Computed values

| Compound | Space group | Case | Functional | Remark | Result |
|---|---|---|---|---|---|
| CuInGeSe4 | I-4, #82 | hole carriers | HSE06 + SOC | - | Seebeck coefficient (1e+18 cm⁻³ doping, 900 K) 722 μV K⁻¹; Seebeck coefficient (1e+19 cm⁻³ doping, 900 K) 524 μV K⁻¹; Seebeck coefficient (1e+20 cm⁻³ doping, 900 K) 333 μV K⁻¹; Seebeck coefficient (1e+21 cm⁻³ doping, 900 K) 164 μV K⁻¹ |
| CH3CsN2O | P212121, #19 | electron transport | HSE06 + SOC | - | Seebeck coefficient (1e+18 cm⁻³ doping, 900 K) -620 μV K⁻¹; Seebeck coefficient (1e+19 cm⁻³ doping, 900 K) -422 μV K⁻¹; Seebeck coefficient (1e+20 cm⁻³ doping, 900 K) -233 μV K⁻¹; Seebeck coefficient (1e+21 cm⁻³ doping, 900 K) -89 μV K⁻¹ |
| YGaTe3 | Ama2, #40 | hole carriers | r²SCAN + SOC | The undoped crystal's own electrons and holes change the coefficient by 10 μV/K or more up to 10¹⁸ per cm³ at 600 K and up to 10¹⁹ at 900 K, and the second set's often at heavier doping and lower temperature too. Those values hang on the gap, and on giving electrons and holes the same relaxation time. r2SCAN usually makes a gap too narrow. HSE06 gives these bands a gap of 0.84 eV | Seebeck coefficient (1e+18 cm⁻³ doping, 900 K) 19 μV K⁻¹; Seebeck coefficient (1e+19 cm⁻³ doping, 900 K) 314 μV K⁻¹; Seebeck coefficient (1e+20 cm⁻³ doping, 900 K) 174 μV K⁻¹; Seebeck coefficient (1e+21 cm⁻³ doping, 900 K) 72 μV K⁻¹ |
| AgMgGaTe3 | Cm, #8 | hole carriers | HSE06 + SOC | - | Seebeck coefficient (1e+18 cm⁻³ doping, 900 K) 582 μV K⁻¹; Seebeck coefficient (1e+19 cm⁻³ doping, 900 K) 435 μV K⁻¹; Seebeck coefficient (1e+20 cm⁻³ doping, 900 K) 241 μV K⁻¹; Seebeck coefficient (1e+21 cm⁻³ doping, 900 K) 73 μV K⁻¹ |
| AsOF3 | P1, #1 | hole carriers | HSE06 + SOC | - | Seebeck coefficient (1e+18 cm⁻³ doping, 900 K) 795 μV K⁻¹; Seebeck coefficient (1e+19 cm⁻³ doping, 900 K) 596 μV K⁻¹; Seebeck coefficient (1e+20 cm⁻³ doping, 900 K) 398 μV K⁻¹; Seebeck coefficient (1e+21 cm⁻³ doping, 900 K) 199 μV K⁻¹ |
| Hg3Te2S | Cmc21 | electrons | r²SCAN + SOC | The undoped crystal's own electrons and holes change the coefficient by 10 μV/K or more up to 10¹⁸ per cm³ at 300 K, up to 10¹⁹ at 600 K and up to 10¹⁹ at 900 K, and the second set's often at heavier doping and lower temperature too. Those values hang on the gap, and on giving electrons and holes the same relaxation time. r2SCAN usually makes a gap too narrow | Seebeck coefficient (1e+18 cm⁻³ doping, 900 K) -74 μV K⁻¹; Seebeck coefficient (1e+19 cm⁻³ doping, 900 K) -87 μV K⁻¹ |
| NaCa4(BO3)3 | Ama2 | holes | HSE06 + SOC | The holes are so heavy that they may hop rather than move in bands, which the calculation assumes | Seebeck coefficient (1e+18 cm⁻³ doping, 900 K) 782 μV K⁻¹; Seebeck coefficient (1e+19 cm⁻³ doping, 900 K) 584 μV K⁻¹; Seebeck coefficient (1e+20 cm⁻³ doping, 900 K) 385 μV K⁻¹; Seebeck coefficient (1e+21 cm⁻³ doping, 900 K) 180 μV K⁻¹ |
| CuSnIrS4 | Imma, #74 | hole carriers | r²SCAN + SOC | The undoped crystal's own electrons and holes change the coefficient by 10 μV/K or more up to 10¹⁹ per cm³ at 900 K, and the second set's often at heavier doping and lower temperature too. Those values hang on the gap, and on giving electrons and holes the same relaxation time. r2SCAN usually makes a gap too narrow. HSE06 gives these bands a gap of 1.54 eV | Seebeck coefficient (1e+18 cm⁻³ doping, 900 K) 231 μV K⁻¹; Seebeck coefficient (1e+19 cm⁻³ doping, 900 K) 523 μV K⁻¹; Seebeck coefficient (1e+20 cm⁻³ doping, 900 K) 336 μV K⁻¹; Seebeck coefficient (1e+21 cm⁻³ doping, 900 K) 151 μV K⁻¹ |
| MoO3 | Pnma, #62 | electron transport | HSE06 + SOC | - | Seebeck coefficient (1e+18 cm⁻³ doping, 900 K) -725 μV K⁻¹; Seebeck coefficient (1e+19 cm⁻³ doping, 900 K) -527 μV K⁻¹; Seebeck coefficient (1e+20 cm⁻³ doping, 900 K) -329 μV K⁻¹; Seebeck coefficient (1e+21 cm⁻³ doping, 900 K) -136 μV K⁻¹ |
| ZrSnF6 | P2/c, #13 | hole carriers | HSE06 + SOC | - | Seebeck coefficient (1e+18 cm⁻³ doping, 900 K) 742 μV K⁻¹; Seebeck coefficient (1e+19 cm⁻³ doping, 900 K) 544 μV K⁻¹; Seebeck coefficient (1e+20 cm⁻³ doping, 900 K) 348 μV K⁻¹; Seebeck coefficient (1e+21 cm⁻³ doping, 900 K) 167 μV K⁻¹ |
| ZrMoO5 | C2/c, #15 | hole carriers | r²SCAN + SOC | - | Seebeck coefficient (1e+18 cm⁻³ doping, 900 K) 742 μV K⁻¹; Seebeck coefficient (1e+19 cm⁻³ doping, 900 K) 544 μV K⁻¹; Seebeck coefficient (1e+20 cm⁻³ doping, 900 K) 344 μV K⁻¹; Seebeck coefficient (1e+21 cm⁻³ doping, 900 K) 135 μV K⁻¹ |
| LaYCrN4 | P21/m, #11 | electron transport | r²SCAN + SOC | - | Seebeck coefficient (1e+18 cm⁻³ doping, 900 K) -726 μV K⁻¹; Seebeck coefficient (1e+19 cm⁻³ doping, 900 K) -528 μV K⁻¹; Seebeck coefficient (1e+20 cm⁻³ doping, 900 K) -330 μV K⁻¹; Seebeck coefficient (1e+21 cm⁻³ doping, 900 K) -137 μV K⁻¹ |
| AgSnF5 | C2/c, #15 | hole carriers | HSE06 + SOC | The holes are so heavy that they may hop rather than move in bands, which the calculation assumes | Seebeck coefficient (1e+18 cm⁻³ doping, 900 K) 866 μV K⁻¹; Seebeck coefficient (1e+19 cm⁻³ doping, 900 K) 668 μV K⁻¹; Seebeck coefficient (1e+20 cm⁻³ doping, 900 K) 469 μV K⁻¹; Seebeck coefficient (1e+21 cm⁻³ doping, 900 K) 270 μV K⁻¹ |
| 3R-ZrCl2 | - | electron transport | r²SCAN + SOC | The undoped crystal's own electrons and holes change the coefficient by 10 μV/K or more up to 10¹⁹ per cm³ at 900 K, and the second set's often at heavier doping and lower temperature too. Those values hang on the gap, and on giving electrons and holes the same relaxation time. r2SCAN usually makes a gap too narrow. HSE06 gives these bands a gap of 1.36 eV | Seebeck coefficient (1e+18 cm⁻³ doping, 900 K) -240 μV K⁻¹; Seebeck coefficient (1e+19 cm⁻³ doping, 900 K) -550 μV K⁻¹; Seebeck coefficient (1e+20 cm⁻³ doping, 900 K) -369 μV K⁻¹; Seebeck coefficient (1e+21 cm⁻³ doping, 900 K) -181 μV K⁻¹ |
| InBi | P4/nmm, #129 | hole carriers | r²SCAN + SOC | The undoped crystal's own electrons and holes change the coefficient by 10 μV/K or more up to 10²⁰ per cm³ at 300 K, up to 10²¹ at 600 K and up to 10²¹ at 900 K, and the second set's often at heavier doping and lower temperature too. Those values hang on the overlap, and on giving electrons and holes the same relaxation time. r2SCAN can close a real gap. HSE06 gives these bands no gap | Seebeck coefficient (1e+18 cm⁻³ doping, 900 K) 37 μV K⁻¹; Seebeck coefficient (1e+19 cm⁻³ doping, 900 K) 38 μV K⁻¹; Seebeck coefficient (1e+20 cm⁻³ doping, 900 K) 46 μV K⁻¹; Seebeck coefficient (1e+21 cm⁻³ doping, 900 K) 63 μV K⁻¹ |